With r²SCAN, we obtain for cubic Ca3 Ni4 Sn4 (I-43m) a ΔE_hull of 16 meV atom⁻¹, an E_coh of 3.90 eV per atom, an electronic density of states at the Fermi level N(EF) of 0.61 per eV per atom, a γ_band of 15.8 mJ/(mol K²), a mass per unit volume of 5.99 g/cm³ and an E_form (SOC) of -0.458 eV per atom. With r²SCAN, we obtain for Sc4Pd3 (R-3m) a ΔE_hull of 63 meV atom⁻¹, an E_coh of 4.80 eV per atom, an electronic density of states at the Fermi level N(EF) of 0.71 per eV per atom, a γ_band of 11.76 mJ/(mol K²) and a mass per unit volume of 6.00 g/cm³.